tetragonal K₃SiH₇ (space group P4/mbm, No. 127) by GGA-PBEsol => volume of the unit cell (Z = 2) 292.6 Å³
YAl4N5 (space group Cmc21) by r²SCAN => volume of the unit cell (40 atoms) 464.4 Å³, volume per atom 11.61 Å³
α-quartz silica (space group P3₂21, No. 154) by r2SCAN+D4 => volume of the unit cell 111.8 Å³, number of atoms in the cell 9
Rb2NaLuI6 (space group Fm-3m) by r2SCAN+rVV10 => volume of the unit cell 1713 Å³, number of atoms in the cell 40, volume per atom 42.83 Å³
rhombohedral Nb₂Re₄Ni₆P₁₁S₂ (space group R3m, No. 160) by r²SCAN => volume of the unit cell (hexagonal axes) 1064 Å³, number of atoms in the cell 75
HgMgS2 (space group P3m1) by DFT-LDA => volume of the unit cell 93.14 Å³, number of atoms in the cell 4
triclinic Sr₃La₂As₄ (space group P1, No. 1) by r²SCAN => volume of the unit cell 1846 Å³, number of formula units Z 6, volume per atom 34.18 Å³
cubic calcium peroxide (space group Pa3̄, No. 205) by r²SCAN => volume of the unit cell (Z = 4) 158.5 Å³
C15H8Cl5NO (space group P-1) by r2SCAN+rVV10 => volume of the unit cell (60 atoms) 749.4 Å³
trigonal GaB₂Al₃N₆ (space group P31m, No. 157) by GGA-PBEsol => volume of the unit cell 107.2 Å³, number of atoms in the cell 12, volume per atom 8.931 Å³
Ca2AgAu3Zn4 (space group P-4m2) by r²SCAN => volume of the unit cell 198.6 Å³, number of formula units Z 1
tetragonal BaAg₂BiSb (space group P4/nmm, No. 129) by r2SCAN+rVV10 => volume of the unit cell (10 atoms) 277.5 Å³
tetragonal SrPbZrTiO₆ (space group I4̄, No. 82) by MACE-MPA-0 (machine-learned potential) => volume of the unit cell 269.0 Å³, number of atoms in the cell 20
H4SnP2F2 (space group C2/m) by PET-OMAD-S+D3(BJ) (machine-learned potential) => volume of the unit cell 243.8 Å³, number of formula units Z 2, volume per atom 13.54 Å³
Lu2Ni3Ga (space group R-3m) by r²SCAN => volume of the unit cell (hexagonal axes, Z = 3) 273.8 Å³
monoclinic Cu₂Hg₂Be₃SiTe₈ (space group C2, No. 5) by r²SCAN => volume of the unit cell (32 atoms) 858.9 Å³
tetragonal BaCaTi₂O₆ (space group P4/mmm, No. 123) by rigid-ion Morse (force field) => volume of the unit cell 121.1 Å³, number of formula units Z 1, volume per atom 12.11 Å³
tetragonal SnZnO₂ (space group P4mm, No. 99) by optB88-vdW => volume of the unit cell (Z = 1) 66.73 Å³
monoclinic MgZnSi₂N₄ (space group P2/m, No. 10) by SevenNet-l3i5 (machine-learned potential) => volume of the unit cell 70.03 Å³, number of formula units Z 1, volume per atom 8.754 Å³
cubic tin nitride (space group I4̄3d, No. 220) by DFT-LDA => volume of the unit cell 401.0 Å³, number of formula units Z 4, volume per atom 14.32 Å³
cubic VSi (space group P2₁3, No. 198) by rMS-RPBEl => volume of the unit cell 105.8 Å³, number of formula units Z 4
cubic BAs (space group F-43m) by DFT-LDA => volume of the unit cell (8 atoms) 106.4 Å³
monoclinic LaHfFe₄Si₄ (space group C2/m, No. 12) by SevenNet-0 (machine-learned potential) => volume of the unit cell 295.0 Å³, number of atoms in the cell 20
Heusler Ni2VSn (space group Fm-3m) by HSEsol => volume of the unit cell 213.6 Å³, number of atoms in the cell 16, volume per atom 13.35 Å³